La-Rh-Pt compound La6RhPt5 (No. 12) by r2SCAN => DOS at the Fermi level 0.47 per eV per atom
La2SnSe (Cmcm) by r2SCAN+rVV10 => DOS at the Fermi level 0.59 per eV per atom
Mg2Pd3In5 (Cmc21) by r2SCAN => DOS at the Fermi level 0.36 per eV per atom
Ba2InZrSe5 (Cmc21) by r2SCAN+rVV10 => DOS at the Fermi level 0.21 per eV per atom
Ti2PdSi2 (P4/mbm) by r2SCAN => DOS at the Fermi level 0.49 per eV per atom
Mg-Zn-In compound Mg6ZnIn2 (No. 136) by r2SCAN => DOS at the Fermi level 0.35 per eV per atom
Sc2TiNbN4 (P2/m) by r2SCAN => DOS at the Fermi level 0.36 per eV per atom
yttrium rhodium phosphide (Y2RhP) (No. 38) by r2SCAN => DOS at the Fermi level 0.16 per eV per atom
zirconium titanium nitride (ZrTi5N6) (No. 12) by r2SCAN => DOS at the Fermi level 0.42 per eV per atom
Ti-Co-Ru-Ga compound TiCoRuGa (No. 216) by r2SCAN => DOS at the Fermi level 0.065 per eV per atom
Ca-Sc-Ni compound CaScNi10 (No. 47) by r2SCAN => DOS at the Fermi level 0.76 per eV per atom
Ba-Mg-Ga-Al compound BaMg2Ga4Al (No. 166) by r2SCAN => DOS at the Fermi level 0.38 per eV per atom
Cu2HgGeTeSe3 (No. 8) by r2SCAN+rVV10 => DOS at the Fermi level 0.011 per eV per atom
SrCa2GeO (No. 123) by r2SCAN => DOS at the Fermi level 0.005 per eV per atom
thorium ruthenium silicide (ThRu2Si2) (No. 139) by r2SCAN => DOS at the Fermi level 0.45 per eV per atom
barium bismuth telluride (Ba2BiTe) (No. 63) by r2SCAN+rVV10 => DOS at the Fermi level 0.10 per eV per atom